[the Bethe-Salpeter equation for an X-ray absorption spectrum (on r²SCAN's bands)] ZnHPO4·H2O (P1) (remark: at one of O's 5 sites): cross-section at the first peak of the O K edge by the Bethe-Salpeter equation = 2.80 Mb